With r2SCAN, we obtain for orthorhombic Ag₅SbSe₄ in No. 71 an energy above the ground-state hull of 82 meV atom⁻¹, an E_coh per atom of 2.79 eV per atom, a D(E_F) of 0.05 per eV per atom, a bare Sommerfeld coefficient of 1.1 mJ/(mol K²), a ρ_calc of 6.85 g/cm^3 and an energy of formation including the spin-orbit interaction of -0.089 eV per atom.
Calculations on monoclinic MoTi₃C₂N₂ in No. 5 with PBEsol+DMFT yield an electronic heat capacity coefficient of 7.440 mJ/(mol K²).